First-principles data

With r²SCAN+U, we obtain for Fr₂NpO₃ (space group Cmc2₁, no. 36) a magnetisation of 0.23 T.

With r²SCAN+U+rVV10, we obtain for MnNpBr₆ (space group R-3, no. 148) a magnetisation of 0.38 T.

Calculations on GaMo₄Se₈ (space group Imm2, no. 44) with r²SCAN yield a magnetisation of 0.043 T.

With r²SCAN, we obtain for Ba₃NpF₁₀ (space group Cmcm, no. 63) a magnetisation of 0.15 T.

With r²SCAN, we obtain for Ba3SrRhO6 (space group R-3c) a magnetisation of 0.063 T.

Calculations on CaNiRu (space group Imma, no. 74) with r²SCAN yield a magnetisation of 0.19 T and a spin polarisation at Fermi level of -39 %.

With r²SCAN+U, we obtain for Li₂AgNiF₆ (space group P1, no. 1) a magnetisation of 0.10 T.

With r²SCAN+rVV10, we obtain for SrEuAuSb (space group F-43m) a magnetisation of 0.70 T.